Calculated properties

With r2SCAN+rVV10, we obtain for K2CdSn (Cmcm) an electron DOS mass of 0.82 mₑ, an electron effective mass in the lightest direction of 0.26 mₑ, a heaviest principal electron mass of 2.07 mₑ, an energy separation to the next conduction band at the CBM of 0.65 eV, a hole DOS mass of 0.86 mₑ and a minimum eigenvalue of the hole effective-mass tensor of 0.44 mₑ.

Calculations on MnSbO4 (Cmmm) with r2SCAN+rVV10 yield an electron DOS mass of 13.04 mₑ, an electron effective mass in the lightest direction of 3.10 mₑ, a heaviest principal electron mass of 19.54 mₑ, an energy separation to the next conduction band at the CBM of 1.21 eV, a hole DOS mass of 10.77 mₑ and a minimum eigenvalue of the hole effective-mass tensor of 2.07 mₑ.

Calculations on Hg2WO4 (mercurous tungstate) (P2/c) with r2SCAN+rVV10 yield an electron DOS mass of 1.32 mₑ, an electron effective mass in the lightest direction of 0.33 mₑ, a heaviest principal electron mass of 1.46 mₑ, an energy separation to the next conduction band at the CBM of 0.65 eV, a hole DOS mass of 1.68 mₑ and a minimum eigenvalue of the hole effective-mass tensor of 0.62 mₑ.

With r2SCAN+rVV10, we obtain for orthorhombic germanium monoselenide an electron DOS mass of 0.66 mₑ, an electron effective mass in the lightest direction of 0.10 mₑ, a heaviest principal electron mass of 1.30 mₑ, an energy separation to the next conduction band at the CBM of 1.65 eV, a hole DOS mass of 1.32 mₑ and a minimum eigenvalue of the hole effective-mass tensor of 0.70 mₑ.

Calculations on PtGeSe (R3) with r2SCAN+rVV10 yield an electron DOS mass of 0.98 mₑ, an electron effective mass in the lightest direction of 0.26 mₑ, a heaviest principal electron mass of 0.36 mₑ, an energy separation to the next conduction band at the CBM of 0.51 eV, a hole DOS mass of 1.64 mₑ and a minimum eigenvalue of the hole effective-mass tensor of 0.31 mₑ.

With r2SCAN+rVV10, we obtain for hexagonal indium zinc sulfide (P3m1) an electron DOS mass of 0.17 mₑ, an electron effective mass in the lightest direction of 0.16 mₑ, a heaviest principal electron mass of 0.19 mₑ, an energy separation to the next conduction band at the CBM of 1.56 eV, a hole DOS mass of 2.38 mₑ and a minimum eigenvalue of the hole effective-mass tensor of 0.54 mₑ.

With r2SCAN+rVV10, we obtain for NaInGeO4 (Pnma) an electron DOS mass of 0.32 mₑ, an electron effective mass in the lightest direction of 0.30 mₑ, a heaviest principal electron mass of 0.34 mₑ, an energy separation to the next conduction band at the CBM of 2.07 eV, a hole DOS mass of 9.23 mₑ and a minimum eigenvalue of the hole effective-mass tensor of 1.39 mₑ.

With r2SCAN+rVV10, we obtain for In6Te2Se7 (Cm) an electron DOS mass of 0.121 mₑ, an electron effective mass in the lightest direction of 0.126 mₑ, a heaviest principal electron mass of 0.128 mₑ, an energy separation to the next conduction band at the CBM of 1.21 eV, a hole DOS mass of 5.92 mₑ and a minimum eigenvalue of the hole effective-mass tensor of 1.113 mₑ.

With r2SCAN+rVV10, we obtain for RbZnScTe3 (Cmcm) an electron DOS mass of 1.95 mₑ, an electron effective mass in the lightest direction of 0.31 mₑ, a heaviest principal electron mass of 7.78 mₑ, an energy separation to the next conduction band at the CBM of 0.20 eV, a hole DOS mass of 0.63 mₑ and a minimum eigenvalue of the hole effective-mass tensor of 0.16 mₑ.

With r2SCAN+rVV10, we obtain for ZnSb2O4 (P42/mbc) an electron DOS mass of 4.60 mₑ, an electron effective mass in the lightest direction of 0.63 mₑ, a heaviest principal electron mass of 3.66 mₑ, an energy separation to the next conduction band at the CBM of 0.33 eV, a hole DOS mass of 6.29 mₑ and a minimum eigenvalue of the hole effective-mass tensor of 1.89 mₑ.

Calculations on InSb2S4Cl (C2/m) with r2SCAN+rVV10 yield an electron DOS mass of 1.01 mₑ, an electron effective mass in the lightest direction of 0.19 mₑ, a heaviest principal electron mass of 2.20 mₑ, an energy separation to the next conduction band at the CBM of 0.29 eV, a hole DOS mass of 2.04 mₑ and a minimum eigenvalue of the hole effective-mass tensor of 0.94 mₑ.

Calculations on CaPb2P2 (P63/mmc) with r2SCAN+rVV10 yield an electron DOS mass of 0.95 mₑ, an electron effective mass in the lightest direction of 0.26 mₑ, a heaviest principal electron mass of 0.33 mₑ, an energy separation to the next conduction band at the CBM of 0.69 eV, a hole DOS mass of 0.29 mₑ and a minimum eigenvalue of the hole effective-mass tensor of 0.12 mₑ.